Computed values

Task: estimate the r2SCAN meta-GGA result for Y3ZrCo6Al2 in R3m.
Answer: formation energy -0.17 eV per atom